DFT results

According to DFT-r2SCAN, SrAuSi [P213] has a states at the Fermi level of 0.20 per eV per atom.
At the DFT-r2SCAN level, CaAg2In [Fm-3m, No. 225] shows a states at the Fermi level of 0.41 per eV per atom.
According to DFT-r2SCAN, Ba2Pd4SnSb3 [P-4m2, No. 115] has a states at the Fermi level of 0.50 per eV per atom.
At the r2SCAN+rVV10 level, PtTeCl [P4_2/mmc, No. 131] shows a states at the Fermi level of 0.25 per eV per atom.
At the DFT-r2SCAN level, CuInAl [P4/nmm, No. 129] shows a states at the Fermi level of 0.28 per eV per atom.
According to DFT-r2SCAN, Sr3LaIr8 [R3m, No. 160] has a states at the Fermi level of 0.72 per eV per atom.
At the DFT-r2SCAN level, Co2Rh5Ir3 [C2/m] shows a states at the Fermi level of 1.12 per eV per atom.
According to DFT-r2SCAN, YRu2RhGa4 [R-3m, No. 166] has a states at the Fermi level of 0.42 per eV per atom.
At the DFT-r2SCAN level, Ba9Mg4H [I4/m, No. 87] shows a states at the Fermi level of 0.83 per eV per atom.
At the r2SCAN+rVV10 level, K3CeCu2Cl9 [C2/m, No. 12] shows a states at the Fermi level of 0.45 per eV per atom.
At the DFT-r2SCAN level, ordered Ba0.5Sr0.25Ca0.25 [Cmmm, No. 65] shows a states at the Fermi level of 0.86 per eV per atom.
At the DFT-r2SCAN level, Y2Pt3AgSn4 [P-4m2, No. 115] shows a states at the Fermi level of 0.37 per eV per atom.